DFT results

CuCr2PaO8 (I-4m2, No. 119)
functional: r2SCAN+U
unit-cell volume (24 atoms): 305.5 Å³

DyPN2 (Pmmn)
functional: r²SCAN
cell volume V: 123.7 Å³
number of atoms in the cell: 8
volume per atom: 15.46 Å³

ZrTe2 (P21/m)
functional: PET-OMAD-S (machine-learned potential)
unit cell volume: 165.4 Å³
number of atoms in the cell: 6

HfCoSn (F-43m, No. 216)
functional: r²SCAN
volume of the conventional unit cell: 228.0 Å³
number of formula units Z: 4

AlPO4 (I-4, No. 82)
functional: r²SCAN
unit cell volume (12 atoms): 184.6 Å³

Mg2PBr (R3m, No. 160)
functional: SevenNet-0+D3(BJ) (machine-learned potential)
unit cell volume (hexagonal axes, 12 atoms): 308.7 Å³

defect chalcopyrite HgGa2Se4 (I-4, No. 82)
functional: PBEsol
conventional cell volume (Z = 2): 356.6 Å³
volume per atom: 25.47 Å³

HfTaNbN3 (I4mm, No. 107)
functional: PBEsol
unit cell volume: 129.7 Å³
number of atoms in the cell: 12

K3TiF8 (Cmcm)
functional: r²SCAN
cell volume (48 atoms): 816.0 Å³

La2TbTiO6 (Ibca, No. 73)
functional: r2SCAN+U
unit cell volume (80 atoms): 1251 Å³
volume per atom: 15.64 Å³

Fe3Co (P4/mmm, No. 123)
functional: r²SCAN
conventional cell volume: 45.72 Å³
number of formula units Z: 1

HgZnO2 (R3m)
functional: PET-OMAD-S (machine-learned potential)
volume of the conventional unit cell (hexagonal axes): 169.5 Å³
number of formula units Z: 3
volume per atom: 14.12 Å³

Gd2S3-type Y2O3
functional: SevenNet-0 (machine-learned potential)
unit cell volume (Z = 4): 262.6 Å³
volume per atom: 13.13 Å³

Mg2MoO5 (Cc)
functional: r²SCAN
volume of the unit cell: 354.9 Å³
number of atoms in the cell: 32
volume per atom: 11.09 Å³

Sr2CaTi3O9 (Pm, No. 6)
functional: r²SCAN
volume of the conventional unit cell: 703.7 Å³
number of formula units Z: 4

ZnInGaSe2Te2 (C2)
functional: HSE06
volume of the conventional unit cell: 414.5 Å³
number of formula units Z: 2

Sr2BaNbO6 (C2/m, No. 12)
functional: MACE-MPA-0 (machine-learned potential)
unit cell volume (Z = 2): 339.4 Å³
volume per atom: 16.97 Å³

Ta2NO7 (P-1, No. 2)
functional: r2SCAN+rVV10
unit cell volume: 981.6 Å³
number of formula units Z: 8

MgNpRuO6 (P-31c, No. 163)
functional: r²SCAN
unit cell volume: 212.0 Å³
number of formula units Z: 2

wurtzite CdTe (P63mc)
functional: rSCAN
cell volume: 141.6 Å³
number of formula units Z: 2

GeRhTe3 (R-3, No. 148)
functional: HSE06+D3
conventional cell volume (hexagonal axes, Z = 6): 807.1 Å³

LaRu2Cu2C (P4/mmm, No. 123)
functional: HSE06
unit-cell volume: 91.09 Å³
number of formula units Z: 1

Na2O2 (P-62m, No. 189)
functional: SCAN
cell volume V: 142.9 Å³
number of atoms in the cell: 12

DyTiSbO6 (P312)
functional: r2SCAN+rVV10
volume of the conventional unit cell: 111.5 Å³
number of formula units Z: 1